First-principles data

Pd10CdNi (No. 12) | DFT (LDA) | density of states within about 0.4 eV of the Fermi level 1.514 states/eV per atom | spin polarisation near the Fermi level -20.06 % | largest spin moment on one atom 0.891 μB
LiAg2F4 (No. 70) | DFT (r2SCAN) | nearest neighbours (Li–F) 1.83 Å | nearest neighbours (Ag–F) 2.18 Å
Sr2IrGe (Amm2) | DFT (r2SCAN) | permittivity at 633 nm (ε1) -3.3 | permittivity at 633 nm (ε2) 17
Ag2In2SeTe3 (No. 5) | DFT-PBEsol | volume 31.5 Å³ per atom
KScBi2O6 (No. 146) | TM | calculated band gap 0.56 eV
TmRuGa3 (No. 221) | DFT (r2SCAN) | mean Bader charge (Tm) 1.53 e | mean Bader charge (Ru) -1.02 e | mean Bader charge (Ga) -0.17 e
Sc5S7 (3 1 -1) surface (No. 12) | r2SCAN+rVV10 | surface energy 0.80 J/m²
a-HfO2 with a CrTi metal gate | DFT (r2SCAN) (remark: a learned potential made the glass; this method failed a lab check: effective work function on HfO₂) | effective work function 3.62 eV
Sc incorporated on Al or Ga sites at the Al0.25Ga0.75As/GaAs(001) heterojunction interface, 1.56×10¹⁴ cm⁻² | DFT (r2SCAN) | energy relative to the main interface site (in place of Ga, in the interior of Al0.25Ga0.75As) -0.01 eV | energy relative to the main interface site (in place of Al, in the interior of Al0.25Ga0.75As) 0.07 eV
TlDySe2 (No. 166), negative charge carriers (e⁻) | r2SCAN + spin-orbit coupling | highest power factor over relaxation time (300 K) 31 ×10¹⁰ W/(m K² s) | highest power factor over relaxation time (600 K) 76 ×10¹⁰ W/(m K² s) | highest power factor over relaxation time (900 K) 110 ×10¹⁰ W/(m K² s)
BaCePt2As2 (No. 164) | DFT (r2SCAN) | unscreened plasma energy of free electrons 2.81 eV | least unscreened plasma energy over polarisations 0.48 eV | lowest plasmon 12.54 eV | sunlight absorbed by an opaque piece 55 % | daylight through a 10 nm film 40 % | width of hyperbolic range 0.07 eV
ErCu2Si2 (0 0 1) surface (No. 139), outermost layer a half layer of Er, subsurface Si | DFT (r2SCAN) | tensile surface stress averaged over directions 0.8 N/m